{"compound": "Ag2CO3", "space_group": "C2/c", "method": "r²SCAN+rVV10", "unit-cell volume [Å³]": 295.7, "number of atoms in the cell": 24}
{"compound": "RbKNaLiTe2", "space_group": "Pmm2", "method": "PET-OMat-S (machine-learned potential)", "unit-cell volume (6 atoms) [Å³]": 208.2, "volume per atom [Å³]": 34.70}
{"compound": "CsSc4Se6", "space_group": "P2/m", "method": "r2SCAN", "unit-cell volume [Å³]": 309.8, "number of atoms in the cell": 11}
{"compound": "HgTe", "space_group": "Pm-3m", "method": "r²SCAN+rVV10", "unit-cell volume [Å³]": 53.06, "number of formula units Z": 1, "volume per atom [Å³]": 26.53}
{"compound": "LiBSiO4", "space_group": "I-4", "method": "PBEsol", "unit-cell volume [Å³]": 132.4, "number of formula units Z": 2}
{"compound": "PbIn2Te4", "space_group": "I-4", "method": "r2SCAN", "unit-cell volume [Å³]": 564.5, "number of atoms in the cell": 14}
{"compound": "PbSnCl4", "space_group": "P2/m", "method": "r²SCAN+rVV10", "unit-cell volume (Z = 1) [Å³]": 180.9}
{"compound": "Sc3WRu4", "space_group": "P4/mmm", "method": "HSE06", "unit-cell volume (8 atoms) [Å³]": 126.8}
{"compound": "CuBi", "space_group": "P6_3/mmc", "method": "PBEsol", "unit-cell volume (4 atoms) [Å³]": 83.15}
{"compound": "NaHf8Cu4Si8P4Te2Se2Cl", "space_group": "I4/mmm", "method": "r²SCAN+rVV10", "unit-cell volume (Z = 2) [Å³]": 1048}
{"compound": "FeZn13", "space_group": "C2/m", "method": "HSEsol", "unit-cell volume [Å³]": 388.8, "number of atoms in the cell": 28, "volume per atom [Å³]": 13.88}
{"compound": "MgZn4O5", "space_group": "I4/mmm", "method": "r2SCAN", "unit-cell volume [Å³]": 192.8, "number of atoms in the cell": 20}